Calculated properties

Y2PdPtIn4 (space group Amm2, No. 38) | r2SCAN meta-GGA | E_hull 9 meV/atom | cohesive energy E_c 4.28 eV atom⁻¹ | electronic DOS g(E_F) 0.38 per eV per atom | bare linear specific-heat coefficient γ_b 7.20 mJ/(mol K²) | theoretical density 8.86 g/cm³ | formation enthalpy with spin-orbit coupling -0.821 eV atom⁻¹
Li4Tl3Pb (space group I4/mmm, No. 139) | r2SCAN meta-GGA | E_hull 3 meV/atom | cohesive energy E_c 2.19 eV atom⁻¹ | electronic DOS g(E_F) 0.30 per eV per atom | bare linear specific-heat coefficient γ_b 5.68 mJ/(mol K²) | theoretical density 8.37 g/cm³ | formation enthalpy with spin-orbit coupling -0.305 eV atom⁻¹
VRuCoNi (space group Pmmm), on the lattice of VRuCoPt | PBEsol+DMFT | Sommerfeld coefficient γ 21.476 mJ/(mol K²)
Pd2AgGa8 (space group C2/m, No. 12) | r2SCAN meta-GGA | E_hull 84 meV/atom | cohesive energy E_c 3.24 eV atom⁻¹ | electronic DOS g(E_F) 0.25 per eV per atom | bare linear specific-heat coefficient γ_b 6.5 mJ/(mol K²) | theoretical density 7.48 g/cm³
MnAu3Te4 (space group P-43m, No. 215) | r2SCAN+rVV10 | E_hull 98 meV/atom | cohesive energy E_c 3.22 eV atom⁻¹ | electronic DOS g(E_F) 0.43 per eV per atom | bare linear specific-heat coefficient γ_b 8.08 mJ/(mol K²) | theoretical density 9.05 g/cm³ | formation enthalpy with spin-orbit coupling -0.110 eV atom⁻¹
Y3P2 (space group Pnma) | r2SCAN meta-GGA | E_hull 72 meV/atom | cohesive energy E_c 5.26 eV atom⁻¹ | electronic DOS g(E_F) 0.52 per eV per atom | bare linear specific-heat coefficient γ_b 6.10 mJ/(mol K²) | theoretical density 4.65 g/cm³
Ca2Pd6B (space group Fm-3m) | r2SCAN meta-GGA | E_hull 0.0 meV/atom | cohesive energy E_c 4.58 eV atom⁻¹ | electronic DOS g(E_F) 0.21 per eV per atom | bare linear specific-heat coefficient γ_b 4.50 mJ/(mol K²) | theoretical density 8.46 g/cm³
CoCrP2 (space group Pmc21) | PBEsol+DMFT | Sommerfeld coefficient γ 18.160 mJ/(mol K²)